DFT results

TiPt3 [Pmmn, #59], neutral titanium-site vacancy, Ti-rich; r²SCAN; defect formation energy 4.7 eV
BaLaCuO4 [I4mm], neutral O vacancy, O-rich; r²SCAN; defect formation energy 1.3 eV
Pt2SSe2Te [P3m1], neutral S-on-Se antisite (site 2 of 2), 24-atom cell, from the pure elements; PBE+D3(BJ); defect formation energy -0.1 eV
Rh [Fm-3m], neutral Rh interstitial, 27-atom cell, from the pure elements; GGA-PBE; defect formation energy 7.6 eV